Computed values

According to r2SCAN, IrSc2Li in P4/mmm has a volume per atom of 17 Å³ per atom.

At the r2SCAN+rVV10 level, CuBe8C4 in Pm-3m shows a density ρ of 3.22 g/cm3, an atomization energy per atom of 4.80 eV atom⁻¹ and a total density of states (TDOS) at EF of 0.078 per eV per atom.

According to r2SCAN0, chromium difluoride in P21/c (+1.2% (100) biaxial strain) has a calculated bandgap energy of 5.0 eV.

According to PBE, Mo2LuSi2 in I4/mmm has a volume per atom of 17 Å³ per atom.

According to PBE+D4, a 2D form of Ga6Se3Te2S has a calculated bandgap energy of 2.0 eV.

At the HSE06 level, CaZn3O4 in I-42m shows a volume per atom of 13 Å³ per atom.

At the r2SCAN level, Ba2AgNaO4 in P4/mmm shows a density ρ of 5.82 g/cm3, an energy relative to the most stable decomposition products of -31 meV per atom and an atomization energy per atom of 4.29 eV atom⁻¹.

According to PBE, Ni3NbMg2Sb3 in P3m1 has a density ρ of 6.79 g/cm3, an atomization energy per atom of 3.97 eV atom⁻¹ and a total density of states (TDOS) at EF of 0.52 per eV per atom.

At the revPBE level, TaW2C3 in P-6m2 shows a D(E) averaged from about 0.2 eV below to about 0.2 eV above EF of 0.345 states/eV per atom.

At the r2SCAN level, La3CuO5 in R3m shows a density ρ of 5.95 g/cm3 and an atomization energy per atom of 6.44 eV atom⁻¹.

Measurements on WO3 (P21/c) find a formation enthalpy of -201.45 kcal/mol (298 K, yellow form). According to r2SCAN, tungsten(VI) oxide in P6 has an E_f of -2.3 eV atom⁻¹.

At the HSE06 level, V3Cr2Se6 in P312 shows a calculated direct gap Eg^dir of 0.90 eV.

At the r2SCAN+U level, Co3Mn7O16 in Pm shows a calculated direct gap Eg^dir of 0.92 eV.

According to r2SCAN+rVV10, CuCoBr4 in P-42c has a maximal altermagnetic spin-splitting energy of 0.39 eV, an average altermagnetic spin splitting of 0.051 eV and an energy of the lowest non-altermagnetic order relative to the lowest altermagnetic order of 1.1 meV per magnetic atom.

At the r2SCAN+rVV10 level, WPo3O9 in R-3 shows a static k value of 62.

At the r2SCAN level, the (101) surface of Ti5SiSb2 in I4/mcm shows a surface energy σ of 1.7 J m⁻².

At the r2SCAN linear response level, Na2CoN in P4/mmm shows a Curie-Weiss temperature from linear response of -1261 K, a magnon velocity vm calculated by the linear-response method of 327.4 km s⁻¹ and a Néel temperature in the mean-field approximation (linear response) of 1501 K.

At the r2SCAN level, Ruddlesden-Popper ZrBa2O4 in I4/mmm shows a density ρ of 6.02 g/cm3, an energy relative to the most stable decomposition products of -9 meV per atom and an atomization energy per atom of 6.40 eV atom⁻¹.

According to r2SCAN, Ba9Nb2O8(PO4)4 in P-3m1 (window: 120 400) has a highest Γ-point phonon frequency without LO–TO splitting of 1101 cm-1.

According to r2SCAN, Y3Zn in Pm-3m has a max. atomic moment of 0.23 Bohr magnetons, a spontaneous magnetization of 0.10 T, an abs(P(EF)) of 55 % and a min(E_non-FM) − EFM of 7 meV per magnetic atom.

According to r2SCAN, InPb3S3Br in P3m1 has a calculated direct gap Eg^dir of 0.84 eV.

At the HSE06 level, cubic perovskite lead hafnate shows a magnetization M of 0.0 μB/atom.

According to r2SCAN+D4, YTeBr in P21/m has a minimum energy spacing between the highest and second-highest valence bands near the band edge of 0.02 eV, a minimum eigenvalue of the hole effective-mass tensor of 0.38 m0, a largest principal effective mass of holes of 8.84 m0, an energy separation between the highest and second-highest valence bands at the VBM k-point of 0.12 eV, a hole mass anisotropy ratio m*_max/m*_min in the layer plane of 3.7 and a lightest in-plane hole effective mass of 0.38 m0.

At the HSE06 level, LuSbO4 in C2/c shows a calculated direct gap Eg^dir of 4.05 eV.